First-principles data

- SbNSe [P2₁/c, monoclinic]: r²SCAN+rVV10 density-of-states mass md* for holes 2.6 m0, effective valence band density of states (300 K) 1.1e+20 per cm³, energy separation between the two highest valence bands 0.00 eV
- Ba(NH3)2S2 [P-1]: r²SCAN+rVV10 density-of-states mass md* for holes 4.6 m0, effective valence band density of states (300 K) 2.5e+20 per cm³, energy separation between the two highest valence bands 0.30 eV